DFT results

crystal, symmetry, functional, result
O3 Tc1 Tl1, Pm3̄m, r2SCAN, unit-cell volume 61.75 Å³; number of atoms in the cell 5
zinc-blende CoN, -, PET-OMat-S (machine-learned potential), unit cell volume (Z = 4) 76.72 Å³
Ag1 Cs1 Se4, P2₁2₁2₁, r2SCAN+rVV10, cell volume 719.8 Å³; number of atoms in the cell 24
Tl4SnSe3S, Cc, r2SCAN+rVV10, conventional cell volume 1090 Å³; number of atoms in the cell 36
Na2 O7 Ti3, P2₁/m, r2SCAN, conventional cell volume (Z = 2) 289.4 Å³; volume per atom 12.06 Å³
F5 Mo1, C2/m, r2SCAN, unit cell volume 700.3 Å³; number of formula units Z 8
Mg2 Na2 O7 Si2, P3̄1m, PBEsol, unit cell volume (13 atoms) 139.8 Å³
Ag1 La1, Pm3̄m, r2SCAN, unit cell volume 55.49 Å³; number of atoms in the cell 2; volume per atom 27.74 Å³
MgHg2Zn2S5, R3m, PBEsol, volume of the unit cell (hexagonal axes) 666.7 Å³; number of formula units Z 3
C1 Se2, Pa3̄, LDA, conventional cell volume 309.6 Å³; number of atoms in the cell 12
Na2LiAs3S6, P2/m, PBE, volume of the conventional unit cell 222.8 Å³; number of formula units Z 1
C1 Si13, I4̄m2, PET-OMat-S (machine-learned potential), volume of the unit cell 525.3 Å³; number of formula units Z 2